At the HSE06 level, TiSi2-type titanium digermanide (+1% biaxial (001) strain at constant perpendicular cell length) shows a lowest optical phonon at the zone centre (negative if imaginary) of 90.62 cm⁻¹.

According to MACE-MPA-0 (machine-learned potential), gallium vanadate (GaVO4) [P2/c] (at the lattice parameters of GaTaO4) has a lowest optical phonon at the zone centre (negative if imaginary) of 37.55 cm⁻¹.

According to PBEsol, K2NiF4-type rubidium tetrafluorozincate [I4/mmm] has a lowest optical phonon at the zone centre (negative if imaginary) of 75.71 cm⁻¹.

At the SevenNet-0 (machine-learned potential) level, Ge7STe6 [R-3m] shows a lowest optical phonon at the zone centre (negative if imaginary) of -128.7 cm⁻¹.